r2SCAN+rVV10 run on rubidium lithium antimonide Rb2LiSb [Cmcm] finished: ΔEf = -0.6 eV atom⁻¹
LAK run on magnesium lead sulfide MgPb6S7 [C2/m], (100) face, 12.9 Å slab finished: calculated band gap = 1.9 eV
DFT (r2SCAN) run on intermetallic Ca2Mg3Ir2Ga [Cm] finished: C44 = 46.2 GPa, C55 = 22.3 GPa, C66 = 30.8 GPa, C15 = -4.6 GPa, C25 = 3.5 GPa, C35 = -4.7 GPa
hybrid DFT (HSE06) run on lead cadmium sulfide Pb4CdS5 [Immm] finished: V/N = 25 Å^3/atom
DFT (r2SCAN) run on Rh3In2S2 shandite finished: n(Rh 4d) per atom summed over filled states = 8.2, occupied Rh 4d band center relative to the Fermi level = -2.54 eV, n(In 5s) per atom summed over filled states = 1.2, occupied In 5s band center relative to the Fermi level = -5.56 eV, n(In 5p) per atom summed over filled states = 1.7, occupied In 5p band center relative to the Fermi level = -3.48 eV
PET-OMAD-S (machine-learned potential) run on Pb3Sn2Se2Te3 [R3m] finished: K0 = 44 GPa
hybrid DFT (HSE06) run on cubic BaZrO3 [Pm-3m], Ba 3d5/2 core level finished: core-level binding energy referenced to the VBM = 773.33 eV
DFT (r2SCAN) run on intermetallic Sr3Tl5 [Cmcm] finished: rigidity modulus = 9.3 GPa, Young's modulus = 25.3 GPa, Poisson's ratio (μ) = 0.36, D_calc = 8.25 g/cc, modulus of hydrostatic compression = 30.3 GPa, universal anisotropy factor AU = 4.5